DFT results

[DFT (r2SCAN)] Al₂ZnRh₄Y in P4/mmm, tetragonal: real relative permittivity (n² − k²) at 633 nm = 4.8, imaginary part of the relative permittivity at 633 nm = 22
[r2SCAN with HSE06 band edges] AgBi3O2(PO4)2 in P1, O vacancy, site 1a at 0.82 0.35 0.01, in equilibrium with the phases into which the crystal would decompose (remark: further charges may be stable): ΔHf (EF = E_VBM + Eg/2) = 2.82 eV
[DFT (r2SCAN)] In₁₂CoLa₄ in Im3̄m, cubic: average QTAIM charge of La = 1.26 e, average QTAIM charge of Co = -0.41 e, average QTAIM charge of In = -0.39 e
[HSE06+D3(BJ)] InBiSb₂S₆ in R3m, rhombohedral: computed band-gap energy = 1.15 eV
[r2SCAN+rVV10] Pd₃S(001)/Gd₂Sn₂O₇(110): minimum distance across the interface d_min = 2.10 angstrom
[DFT (r2SCAN)] TaSr₄P in P4/nmm, tetragonal: formation energy from the elements = -0.38 eV atom⁻¹
[r2SCAN+rVV10] La₂Pb₄O₇ in P1̄, triclinic: average electron effective mass = 0.88 m_0
[PET-OMat-S (machine-learned potential)] Zn₂HgBe₂Se₅ in R3m, rhombohedral, +1.5% uniaxial strain along [11-20], other dimensions held: strain energy Es = 1.405 meV atom⁻¹, σ (uniaxial, tension positive) = 1.331 GPa
[r2SCAN+rVV10 with HSE06 band edges] P4mm PbTiO3(100) on I-42m Cu2CdGeSe4(001): valence band discontinuity ΔEv (positive if higher in the film) = -0.80 eV, conduction band discontinuity ΔEc (positive if higher in the film) = 1.23 eV
[hybrid DFT (HSE06)] beta-Ga2O3 in C2/m, Al on Ga's site next to a vacancy of O: metastable (+/0) donor level above the valence band = 2.19 eV, metastable (+/0) donor level below the conduction band = 1.99 eV
[r2SCAN + spin-orbit coupling] monazite-type bismuth arsenate, p-type transport: max. power factor/τ (T = 300 K) = 14 ×10¹⁰ W/(m K² s), max. power factor/τ (T = 600 K) = 18 ×10¹⁰ W/(m K² s), max. power factor/τ (T = 900 K) = 19 ×10¹⁰ W/(m K² s)
[DFT (r2SCAN)] yttrium borate in Ama2, orthorhombic: ⟨V_Bader⟩(Y) = 12.5 Å^3, ⟨V_Bader⟩(B) = 1.6 Å^3, ⟨V_Bader⟩(O) = 15.0 Å^3
[DFT (r2SCAN)] ordered Ba₀.₅Sr₀.₅In₂ in Imm2, orthorhombic: worst-axis resistivity scaling figure of merit ρ0 × λ = 71.0 ×10⁻¹⁶ Ω m²
[PBEsol, with the gap widened to HSE06's] tetragonal barium peroxide: ion-clamped dielectric constant (Eg increased to the HSE06 value) = 3.2, static permittivity εs (HSE06-corrected band gap) = 18.7
[r2SCAN+rVV10] La₂CaBaTe₄ in P2/m, monoclinic: real relative permittivity (n² − k²) at 633 nm = 3.0, imaginary part of the relative permittivity at 633 nm = 1.8
[DFT (r2SCAN)] anti-Ruddlesden-Popper Ca4Sb2O in I4/mmm: shear modulus of elasticity = 37 GPa, Young's modulus = 90 GPa